First-principles data

MgZnSe₂ [#8], Al_Mg, crystallographic site 2a located at 0.25, 0, 0.74
functional: DD-RSH-CAM
trap level E_t − E_v (0/+): 3.74 eV
trap depth E_c − E_t (0/+): 0.04 eV